Formula	Space group	System	Theory	Result
Ta6W2Mo	C2/m	-	r2SCAN	real part of the dielectric function at 633 nm -0.74; imaginary part of the dielectric function at 633 nm 20
ordered Mg0.5Zn0.5O	No. 115	at p = 4.5 GPa	r2SCAN	a-axis lattice constant 3.209 Å; lattice parameter c 4.451 Å; volumetric mass density 4.408 g cm⁻³; average nearest-neighbor distance ⟨dNN⟩ 1.947 Å; d_min(Zn–first shell) 1.964 Å; longest Zn–neighbour distance in the first coordination sphere 1.964 Å
ordered Mg0.2Cd0.8Se	No. 82	-	strained cells' levels (r2SCAN, without spin-orbit coupling)	hole deformation potential Ξh 1.1 eV
LaScCu2Sn2	P-3m1	-	r2SCAN	Vzz(Sn) 2.77 ×10²¹ V/m²; ηQ(Sn) 0.00
Ca2Cu	Pnma	-	r2SCAN+rVV10	average second-order on-site IFC of Ca atoms 46 N/m; average second-order on-site IFC of Cu atoms 59 N/m
CsRb3Cu2As2	Pm	-	r2SCAN with spin–orbit coupling	Eg (r2SCAN+SOC) 1.19 eV
Al3ZnZr3Ge2	No. 189	-	r2SCAN	Vzz(Zr) -0.98 ×10²¹ V/m²; ηQ(Zr) 0.30; magnitude of the Zr quadrupole coupling constant 4.16 MHz; frequency of the uppermost Zr NQR line 1.23 MHz; Vzz(Zn) 0.20 ×10²¹ V/m²; ηQ(Zn) 0.00
AgZrHf2	No. 123	-	r2SCAN	imaginary part of the dielectric constant due to interband transitions at 0.5 eV 76; imaginary part of the dielectric constant due to interband transitions at 0.75 eV 47; imaginary part of the dielectric constant due to interband transitions at 1 eV 40; imaginary part of the dielectric constant due to interband transitions at 1.25 eV 32; imaginary part of the dielectric constant due to interband transitions at 1.5 eV 32; imaginary part of the dielectric constant due to interband transitions at 2 eV 26